CB electrons in CoAuSe2 [R-3m, #166] was studied in HSE06 + SOC, where its Seebeck coefficient α for a doping density of 1e+18/cm³ at 900 K equals -97 μV K⁻¹, its Seebeck coefficient α for a doping density of 1e+19/cm³ at 900 K equals -227 μV K⁻¹, its Seebeck coefficient α for a doping density of 1e+20/cm³ at 900 K equals -314 μV K⁻¹ and its Seebeck coefficient α for a doping density of 1e+21/cm³ at 900 K equals -155 μV K⁻¹.

Ag3RhF6 [P2_1/c, #14] was studied in r²SCAN, where its C11 equals 70.4 GPa, its C12 equals 73.3 GPa, its C13 equals 52.4 GPa, its C22 equals 97.5 GPa, its C23 equals 64.0 GPa and its C33 equals 73.6 GPa.

AgIO2F2 [Cmcm, #63] was studied in r2SCAN+rVV10, where its me* (DOS) equals 4.2 m_0, its conduction-band effective DOS at 300 K equals 2.2e+20 cm⁻³, its energy offset of the second conduction band from the first equals 0.00 eV, its effective mass (holes) equals 2.9 m_0, its density of states effective mass of holes equals 9.8 m_0 and its Nv at 300 K equals 7.7e+20 cm⁻³.

NiTiGeO5 [P-1, #2] was studied in r2SCAN+U, where its enthalpy of formation equals -2.21 eV/atom.

Within r²SCAN, LaRhSi3 [I4mm, #107] is found to have an average QTAIM charge of La of 1.54 e, an average QTAIM charge of Rh of -1.43 e and an average QTAIM charge of Si of -0.04 e.

Within r²SCAN, Li2VHO2 [P-3m1, #164] is found to have an energy above hull (E_hull) of 27 meV atom⁻¹, a cohesive energy of 4.49 eV/atom and a mass density of 3.14 g/cm³.

Within r²SCAN, RhPdCuSb [F-43m, #216] is found to have an average QTAIM charge of Rh of -0.46 e, an average QTAIM charge of Pd of -0.35 e, an average QTAIM charge of Cu of 0.26 e and an average QTAIM charge of Sb of 0.56 e.

ErOH [F-43m, #216] was studied in HSE, where its magnetization M equals 1.00 μB per atom.

MgSnSe2 [R-3m, #166] was studied in GGA-PBEsol, where its mass density equals 5.293 g/cm³, its mean distance to the closest neighbouring atom equals 2.820 Å, its a-axis lattice constant equals 4.048 Å, its unit-cell edge length c equals 19.97 Å and its average distance from the Mg site to its 6 nearest neighbors equals 2.767 Å.

Within r2SCAN+rVV10, BaSrIrGe [R3m, #160] is found to have a reflectance trough wavelength of 620 nm and a reflectance at the dip of 41 %.

Within HSE06 + SOC, CB electrons in LiBiPd2O4 [P4/nmm, #129] is found to have a peak relaxation-time-normalized power factor at 900 K with S at least 100 μV K⁻¹ in absolute value of 31 ×10¹⁰ W/(m K² s).

Y2Co4In3 [P-3m1, #164] was studied in PET-OMat-S (machine-learned potential) (remark: without LO-TO splitting), where its top zone-centre optical mode equals 203 cm⁻¹.